Calculations on PdThTe2 (P3m1, #156) with r2SCAN+rVV10 yield an electric field gradient Vzz at Th of 14.9 ×10²¹ V/m², an EFG asymmetry parameter η at the Th site of 0.00, a Th NQCC (absolute value) of 1119 MHz and a max. NQR freq. (Th) of 336 MHz.
With DFT (r2SCAN), we obtain for lanthanum polyphosphate (Cc, #9) (remark: without LO-TO splitting) a highest optical phonon frequency at Γ of 1306 cm^-1.